Simulation summary

crystal & symmetry & functional & result \\
\hline
Sc2C3N6 & C2/m & PET-OMAD-S (machine-learned potential) & cell volume V (22 atoms) 236.6 Å³; volume per atom 10.75 Å³ \\
LiNaB2C2 & #25 & PET-OMAD-S (machine-learned potential) & conventional cell volume 51.82 Å³; number of atoms in the cell 6 \\